When In2ZnSnSe4 (I-42m) is calculated with PBEsol, the lowest zone-centre optic mode frequency (negative when imaginary) is -32.44 cm^-1. We ran HISS on Zr5Hg (P4/mmm) and found that its lowest zone-centre optic mode frequency (negative when imaginary) is 71.28 cm^-1. We ran HSE06 on CaSc2Pd3 (P4/mmm) (in the CaSc2Ni3 lattice) and found that its lowest zone-centre optic mode frequency (negative when imaginary) is 76.85 cm^-1. We ran rVV10 on Mo2TiS3Se3 (R3) and found that its lowest zone-centre optic mode frequency (negative when imaginary) is -70.61 cm^-1. When Nb3Pt2 (I4/mmm) is calculated with PET-OMat-S (machine-learned potential), the lowest zone-centre optic mode frequency (negative when imaginary) is 69.43 cm^-1. We ran HSE06 on LiRu2Si (Fm-3m) and found that its lowest zone-centre optic mode frequency (negative when imaginary) is 163.9 cm^-1. When Ni6HfAl (P-6m2) is calculated with HSE06, the lowest zone-centre optic mode frequency (negative when imaginary) is 99.16 cm^-1. We ran rVV10 on BFCl2 (Cmcm) and found that its lowest zone-centre optic mode frequency (negative when imaginary) is 32.11 cm^-1. When AlBNP (Pmm2) (-1% biaxial strain in the (010) plane) is calculated with PBEsol, the lowest zone-centre optic mode frequency (negative when imaginary) is 269.1 cm^-1. We ran r²SCAN on Cr3Al (Fm-3m) (remark: doubtful) and found that its lowest zone-centre optic mode frequency (negative when imaginary) is 216.8 cm^-1. We ran PBEsol on bismuth dioxide (C2/c) (-2.4% [100] uniaxial strain, lateral dimensions fixed) and found that its lowest zone-centre optic mode frequency (negative when imaginary) is 56.82 cm^-1. When Ag2ZnPbS4 (I-4) is calculated with SevenNet-0 (machine-learned potential), the lowest zone-centre optic mode frequency (negative when imaginary) is 33.93 cm^-1. We ran PBEsol on Rh4Sn3Pb5 (P-43m) (+2.4% [110] uniaxial strain, lateral dimensions fixed) and found that its lowest zone-centre optic mode frequency (negative when imaginary) is 43.27 cm^-1. We ran PBEsol on LaOsSi3 (I4mm) (in the LaFeSi3 lattice) and found that its lowest zone-centre optic mode frequency (negative when imaginary) is 131.4 cm^-1. We ran r²SCAN on Mg2YSbO6 (R-3) (on the lattice of Mg2BiSbO6) and found that its lowest zone-centre optic mode frequency (negative when imaginary) is 146.8 cm^-1, its orientationally averaged electronic relative permittivity εr,∞ is 3.350, its polarization-averaged long-wavelength refractive index is 1.830 and its birefringence (ne − no) is 0.016. We ran PBEsol on K2NiF4-type Ca2SiO4 (I4/mmm) and found that its lowest zone-centre optic mode frequency (negative when imaginary) is 193.2 cm^-1, its orientationally averaged electronic relative permittivity εr,∞ is 3.799, its polarization-averaged long-wavelength refractive index is 1.949 and its birefringence (ne − no) is 0.009. As measured, Ca2SiO4 (larnite, P21/c) has a size of the birefringence of 0.023 (at 589 nm). As measured, Ca2SiO4 (β (larnite), P21/c) has a refractive index of 1.715 (at 589 nm). When ordered LiMg0.5Hg0.5F3 (R3) (uniaxial strain ∥ [0001]: +1%) is calculated with PBEsol, the lowest zone-centre optic mode frequency (negative when imaginary) is 97.10 cm^-1, the orientationally averaged electronic relative permittivity εr,∞ is 2.548, the polarization-averaged long-wavelength refractive index is 1.596 and the birefringence (ne − no) is -0.013. When Ni2AuGa (P4/mmm) (+1.2% biaxial strain in the (001) plane) is calculated with HSE06, the lowest zone-centre optic mode frequency (negative when imaginary) is 96.02 cm^-1. When YInSc2Te2 (P4mm) ((001) biaxial strain, ε = +1.6%) is calculated with PBEsol, the lowest zone-centre optic mode frequency (negative when imaginary) is 35.57 cm^-1. When YScAsTe (R3m) is calculated with PET-OMat-S (machine-learned potential), the lowest zone-centre optic mode frequency (negative when imaginary) is 111.1 cm^-1. When In3Al2As3Sb2 (R3m) (+1.5% biaxial strain in the (10-10) plane) is calculated with r²SCAN, the lowest zone-centre optic mode frequency (negative when imaginary) is 30.47 cm^-1. When Ba2CuO3 (Immm) is calculated with MACE-MPA-0 (machine-learned potential), the lowest zone-centre optic mode frequency (negative when imaginary) is 84.87 cm^-1. When CsTl2BiF6 (R3) is calculated with HSE06, the lowest zone-centre optic mode frequency (negative when imaginary) is 36.64 cm^-1. We ran HSE06 on LiThNSe (R-3m) (+6.75% shear strain between [11-20] and [1-100]) and found that its lowest zone-centre optic mode frequency (negative when imaginary) is 83.65 cm^-1.